Simulation summary

Hf4WIn3 [P4/mmm] / r²SCAN / optical dielectric constant (real part, 633 nm): 2.7 / optical dielectric constant (imaginary part, 633 nm): 28
VTe2 [P63/mmc] / r2SCAN+rVV10 / per-atom electron population of the occupied V(3d) states: 3.9 / centre of gravity of the occupied V 3d states with respect to the Fermi energy: -1.80 eV / per-atom electron population of the occupied Te(5s) states: 1.9 / centre of gravity of the occupied Te 5s states with respect to the Fermi energy: -11.25 eV / per-atom electron population of the occupied Te(5p) states: 4.3 / centre of gravity of the occupied Te 5p states with respect to the Fermi energy: -2.90 eV
Sn2Se3Te [Pmn21], 2D sheet, 2L / rVV10 / cleaving energy: 0.45 J/m^2
Tl2Dy2NpS6 [C2/m] / r2SCAN+rVV10 / E(VB) − E(VB−1) in the spin channel of the valence-band maximum: 0.01 eV
CrFe2Ni [I-4m2] / r²SCAN / average Bader volume of Cr: 10.6 Å3 / average Bader volume of Fe: 11.8 Å3 / average Bader volume of Ni: 12.7 Å3
La5PdSn2 [Pbam] / r²SCAN / spectral width of the hyperbolic regime: 0.00 eV / avg. Im ε_inter for λ from 800 to 2500 nm: 34
Ca5Ir3O12 [P-62m], Cu at infinite dilution / r²SCAN (remark: it replaces Ir; with a chemical potential of -1.1 eV for the replaced atom) / heat of solution with respect to the pure elemental solute: 0.01 eV
La6SiN4 [Cmcm] / r²SCAN / compression modulus: 87 GPa